DFT results

hexagonal SrNb4O11 (P6322), strontium monovacancy (VSr) by HSE06 -> transition level (2-/2+) above E_v 1.38 eV, transition level (2-/2+) below E_c 2.82 eV
orthorhombic BaIn2Ge (Cmcm) by r²SCAN -> enthalpy of formation -0.47 eV atom⁻¹